Calculated properties

At the r2SCAN+D3(BJ) level, Ga<sub>2</sub>PAs (P3m1, No. 156) shows a unit cell volume of 85.62 Å³ and a number of formula units Z of 1.
At the PET-OMAD-S (machine-learned potential) level, SnSiO<sub>4</sub> (P-42<sub>1</sub>m, No. 113) shows a unit cell volume of 118.6 Å³, a number of atoms in the cell of 12 and a volume per atom of 9.887 Å³.
According to MACE-MPA-0 (machine-learned potential), Ga<sub>5</sub>InP<sub>3</sub>Sb<sub>3</sub> (P3m1, No. 156) has a unit cell volume (12 atoms) of 316.2 Å³ and a volume per atom of 26.35 Å³.
At the OFR2 level, CrZrN (P4/nmm, No. 129) shows a unit cell volume of 71.89 Å³ and a number of atoms in the cell of 6.
According to DFT-PBEsol, AgCoLaSi<sub>2</sub> (I-4m2, No. 119) has a unit cell volume of 173.7 Å³ and a number of formula units Z of 2.
At the DFT-r2SCAN level, Ga<sub>2</sub>InP<sub>3</sub> (P6<sub>3</sub>mc, No. 186) shows a unit cell volume (Z = 2) of 264.4 Å³.
According to DFT-PBE, MnCuCs<sub>2</sub>S<sub>4</sub> (Fddd, No. 70) has a unit cell volume (Z = 8) of 1926 Å³.
At the DFT-r2SCAN level, Al<sub>4</sub>Ag<sub>4</sub>Ba (P4<sub>2</sub>/nmc, No. 137) shows a unit cell volume of 367.4 Å³, a number of formula units Z of 2 and a volume per atom of 20.41 Å³.
According to DFT-r2SCAN, Sn<sub>2</sub>Na<sub>2</sub>Sb (P-1, No. 2) has a unit cell volume (10 atoms) of 327.2 Å³ and a volume per atom of 32.72 Å³.
At the PET-OMat-S (machine-learned potential) level, Zr<sub>2</sub>HfN<sub>3</sub> (P-3m1, No. 164) shows a unit cell volume of 144.1 Å³, a number of atoms in the cell of 12 and a volume per atom of 12.01 Å³.
At the r2SCAN+rVV10 level, NbTaN<sub>2</sub> (P-3m1, No. 164) shows a unit cell volume of 43.12 Å³ and a number of formula units Z of 1.
According to DFT-r2SCAN, Ti<sub>4</sub>N<sub>5</sub> (Cmcm, No. 63) has a unit cell volume (Z = 4) of 351.4 Å³ and a volume per atom of 9.760 Å³.
According to r2SCAN+U+rVV10, K2V3Br8 (C2/m) has a unit cell volume of 784.9 Å³ and a number of formula units Z of 2.
At the DFT-r2SCAN level, PtMg<sub>2</sub>O<sub>4</sub> (Imma, No. 74) shows a unit cell volume of 308.8 Å³ and a number of formula units Z of 4.
At the PET-OMat-S (machine-learned potential) level, Al<sub>3</sub>Ag<sub>3</sub>Cu (R3m, No. 160) shows a unit cell volume (hexagonal axes) of 340.8 Å³, a number of atoms in the cell of 21 and a volume per atom of 16.23 Å³.
According to DFT-r2SCAN, CuAc<sub>2</sub>SbTe<sub>2</sub>Se<sub>3</sub> (Pnma, No. 62) has a unit cell volume of 1039 Å³ and a number of atoms in the cell of 36.